When Zr2Cr4Si5 [Ibam] is calculated with r2SCAN, the unit cell volume (Z = 4) is 618.6 Å³ and the volume per atom is 14.06 Å³. We ran PBEsol on NaLuO2 [P6_3/mmc] and found that its unit-cell volume is 105.2 Å³, its number of atoms in the cell is 8 and its volume per atom is 13.15 Å³.